First-principles data

* tetragonal ordered Mg₀.₅Hg₀.₅Te (I4̄2d, #122), at 300 K: r2SCAN+rVV10 ω at 50% κ_ph accumulation 15 cm^-1, ω at 90% κ_ph accumulation 72 cm^-1
* monoclinic Ca₂Si₉B₃₆C (Cm, #8), at 300 K: r²SCAN ω at 50% κ_ph accumulation 104 cm^-1, ω at 90% κ_ph accumulation 160 cm^-1
* trigonal PtNa₂F₆ (P321, #150), at 300 K: r²SCAN ω at 50% κ_ph accumulation 26 cm^-1, ω at 90% κ_ph accumulation 52 cm^-1
* orthorhombic BaSi2 (Pnma), at 300 K: r²SCAN ω at 50% κ_ph accumulation 32 cm^-1, ω at 90% κ_ph accumulation 76 cm^-1
* monoclinic TaFeSr₂O₆ (P2₁/c, #14), at 600 K: r2SCAN+U ω at 50% κ_ph accumulation 104 cm^-1, ω at 90% κ_ph accumulation 378 cm^-1
* monoclinic Ru₂ZnBa₆O₁₂ (C2/m, #12), at 600 K: r²SCAN ω at 50% κ_ph accumulation 48 cm^-1, ω at 90% κ_ph accumulation 156 cm^-1
* triclinic GaSO₄F (P1̄, #2), at 600 K: r²SCAN ω at 50% κ_ph accumulation 83 cm^-1, ω at 90% κ_ph accumulation 286 cm^-1
* Ag2ZnSnS4 (I-42m), at 300 K: r²SCAN ω at 50% κ_ph accumulation 52 cm^-1, ω at 90% κ_ph accumulation 134 cm^-1